Simulation summary

SOGGA run on trigonal Na₂SrSe₂ [P3̄m1] finished: cell volume = 135.0 Å³, number of atoms in the cell = 5, volume per atom = 26.99 Å³
PBEsol run on CsRb2I3 [P-3m1] finished: cell volume = 258.0 Å³, number of formula units Z = 1
PBE run on cubic Ge₂ZrTiO₆ [Fm3̄m] finished: cell volume = 513.6 Å³, number of atoms in the cell = 40
HSE06 run on monoclinic Ca₉FeO₁₀ [C2/m] finished: cell volume = 536.4 Å³, number of atoms in the cell = 40
HSE06 run on orthorhombic CaCO₃ [Imm2] finished: cell volume = 120.6 Å³, number of formula units Z = 2
OFR2 run on cubic PdZn₃ [Pm3̄m] finished: cell volume = 54.69 Å³, number of atoms in the cell = 4, volume per atom = 13.67 Å³
r²SCAN run on tetragonal Nb₂WZn [P4/mmm] finished: cell volume = 65.88 Å³, number of formula units Z = 1
PBE+U run on orthorhombic Tl₂CoGaF₇ [Imma] finished: cell volume = 703.1 Å³, number of formula units Z = 4
PBEsol run on rhombohedral Mg₃Zn₄Se₇ [R3m] finished: cell volume (hexagonal axes) = 1004 Å³, number of formula units Z = 3, volume per atom = 23.90 Å³
PET-MAD-S 1.6 (machine-learned potential) run on hexagonal close-packed Ti finished: cell volume (2 atoms) = 34.89 Å³
r²SCAN run on triclinic Ca₂Sb₂O₆(O₂) [P1̄] finished: cell volume (Z = 1) = 170.5 Å³
PBE+D3(BJ) run on orthorhombic AlOCl [Pmmn] finished: cell volume = 90.16 Å³, number of atoms in the cell = 6, volume per atom = 15.03 Å³
SevenNet-0 (machine-learned potential) run on tetragonal Li₃PSe₄ [I4̄2m] finished: cell volume = 382.7 Å³, number of atoms in the cell = 16
r²SCAN run on triclinic Mg₁₀V₂O₁₃ [P1̄] finished: cell volume (Z = 1) = 239.5 Å³, volume per atom = 9.580 Å³
HSEsol run on SrPb7Al16Te32 [I422] finished: cell volume = 3489 Å³, number of formula units Z = 2
BEEF-vdW run on orthorhombic AgSn₅ [Cmmm] (remark: doubtful: it relaxed to a cell whose proportions differ from the given one's by over 8%) finished: cell volume = 325.0 Å³, number of atoms in the cell = 12, volume per atom = 27.09 Å³
SevenNet-l3i5 (machine-learned potential) run on tetragonal W₄Ag [I4/mmm] (remark: doubtful: it relaxed to a cell whose proportions differ from the given one's by over 8%) finished: cell volume (10 atoms) = 168.9 Å³
r²SCAN run on hexagonal Ir₂Si₃ [P6₃/mmc] finished: cell volume (Z = 2) = 152.0 Å³, volume per atom = 15.20 Å³
r2SCAN+rVV10 run on orthorhombic LaZnInSe₃ [Pnma] finished: cell volume (24 atoms) = 634.3 Å³
PBEsol run on antifluorite K₂Se finished: cell volume (Z = 4) = 437.3 Å³, volume per atom = 36.44 Å³
HSEsol run on triclinic Bi₁₂CuIn₁₉O₄₈ [P1̄] finished: cell volume = 1140 Å³, number of atoms in the cell = 80, volume per atom = 14.25 Å³
r2SCAN+D3(BJ) run on monoclinic Pt₃Se₄S₂ [C2/m] finished: cell volume (18 atoms) = 367.5 Å³, volume per atom = 20.41 Å³
SOGGA run on monoclinic InPd₂SnBi [C2/m] finished: cell volume = 435.6 Å³, number of atoms in the cell = 20
HSE06 run on tetragonal LuScV₂O₈ [I4̄] finished: cell volume (24 atoms) = 262.7 Å³
r²SCAN run on tetragonal NaRh₂As₂ [I4/mmm] finished: cell volume (10 atoms) = 192.2 Å³, volume per atom = 19.22 Å³
LDA run on tetragonal SrRu₂Si₂ [I4/mmm] finished: cell volume = 172.9 Å³, number of formula units Z = 2
rVV10 run on monoclinic RhAlBr₆ [C2] finished: cell volume = 432.0 Å³, number of formula units Z = 2
PBEsol run on rhombohedral RbAu₃Si [R3m] finished: cell volume (hexagonal axes, 15 atoms) = 340.3 Å³
PBEsol run on orthorhombic MnCo [Pnma] finished: cell volume = 80.08 Å³, number of atoms in the cell = 8
PBEsol run on MgZn3Se4 [Amm2] finished: cell volume = 391.3 Å³, number of formula units Z = 2, volume per atom = 24.46 Å³
PET-OMat-S (machine-learned potential) run on tetragonal Ga₄NPSbAs [I4̄] finished: cell volume (Z = 2) = 327.5 Å³
SevenNet-0 (machine-learned potential) run on tetragonal IrRh₄ [I4/m] finished: cell volume = 142.9 Å³, number of formula units Z = 2